Simulation summary

At the SevenNet-l3i5 (machine-learned potential) level, GeO$_{6}$Ru$_{2}$ (P-31m, #162) shows a cell volume of 90.98 Å³ and a number of formula units Z of 1.

According to r2SCAN, LaSiSr$_{2}$ (P2$_{1}$/c, #14) has a cell volume (64 atoms) of 2591 Å³.

According to r2SCAN, Mo$_{2}$Pd$_{6}$Pt (C2/m, #12) has a cell volume of 268.9 Å³ and a number of formula units Z of 2.

At the r2SCAN+rVV10 level, W2Mo8AlNi (P-1) shows a cell volume (Z = 1) of 181.6 Å³.

At the PBEsol level, AgCuZn (I4mm, #107) shows a cell volume of 82.83 Å³ and a number of formula units Z of 2.

According to r2SCAN, B$_{2}$Gd$_{4}$N$_{5}$ (C2/m, #12) has a cell volume of 283.8 Å³, a number of formula units Z of 2 and a volume per atom of 12.90 Å³.

At the SOGGA level, AsN$_{5}$Sc$_{6}$ (P31m, #157) shows a cell volume of 184.7 Å³ and a number of formula units Z of 1.

According to PBEsol, H$_{2}$HfTe (R3m, #160) has a cell volume (hexagonal axes, 12 atoms) of 162.0 Å³.